Calculated properties

Mg2ZnO3 in Cmc21 by r²SCAN => vibrational entropy at 50 K 4.8 J/(mol K), vibrational entropy at 100 K 21.0 J/(mol K), vibrational entropy at 200 K 63.0 J/(mol K), vibrational entropy at 298 K 102.6 J/(mol K), vibrational entropy at 600 K 191.4 J/(mol K), vibrational entropy at 1000 K 264.0 J/(mol K)
Pb2O3 in #63 by r2SCAN+rVV10 => Cv (T = 50 K) 31.5 J/(mol K), Cv (T = 100 K) 57.5 J/(mol K), Cv (T = 200 K) 92.5 J/(mol K), Cv (T = 298 K) 107.0 J/(mol K), Cv (T = 600 K) 120.0 J/(mol K), Cv (T = 1000 K) 123.0 J/(mol K); vs measured: Pb2O3 (P21/c): heat capacity = 107.6 J/(mol K) (298 K)
YThPt6 in #123 by r²SCAN => E above hull 0.0 meV atom⁻¹, cohesive energy 6.64 eV atom⁻¹, Fermi-level density of states 0.37 per eV per atom, unrenormalised electronic heat capacity coefficient 6.96 mJ/(mol K²), crystal density 17.25 g/cm³, energy of formation including the spin-orbit interaction -1.077 eV atom⁻¹
Ca6Pd2O in #14 by r²SCAN => E above hull 63 meV atom⁻¹, cohesive energy 3.64 eV atom⁻¹, Fermi-level density of states 0.36 per eV per atom, unrenormalised electronic heat capacity coefficient 7.56 mJ/(mol K²), crystal density 3.33 g/cm³
RbAsO2 in #57 by r²SCAN => vibrational entropy at 50 K 18.4 J/(mol K), vibrational entropy at 100 K 46.8 J/(mol K), vibrational entropy at 200 K 90.0 J/(mol K), vibrational entropy at 298 K 120.8 J/(mol K), vibrational entropy at 600 K 183.2 J/(mol K), vibrational entropy at 1000 K 232.4 J/(mol K)
HfTi2C3 in #71 by r2SCAN+DMFT at 600 K with a fixed double counting => magnetic-ion character at the poorer band edge in DMFT, set to 0 if gapless or if a wide band determines the gap 0.00 %, electronic heat capacity coefficient by DMFT 1.848 mJ/(mol K²)
La2Zn2Ga in #65 by r²SCAN => E above hull 61 meV atom⁻¹, cohesive energy 3.18 eV atom⁻¹, Fermi-level density of states 0.89 per eV per atom, unrenormalised electronic heat capacity coefficient 10.50 mJ/(mol K²), crystal density 6.61 g/cm³
PbMg8Cd7O16 in P-1 by a learned potential, harmonic, on a structure that the potential relaxed and DFT didn't => upper-to-lower edge frequency ratio of the lowest phonon band gap (machine-learning potential, 1 if no gap) 1, zero-point energy from a machine-learned potential 55.3 meV atom⁻¹, S_vib (298 K, MLIP) 688 J/(mol K)